DFT results

According to GFN1-xTB (tight binding), Sn3Ge2 (Imm2) has a wavenumber of the lowest-lying optical phonon at the Brillouin zone centre (negative if imaginary) of 18.03 cm-1.